Ti<sub>2</sub>HfC in Cmmm | r2SCAN | magnetic moment: 0.00 μB/formula unit
CuNi<sub>2</sub>Ir in Pmmm | optB86b-vdW | magnetic moment: 0.28 μB/formula unit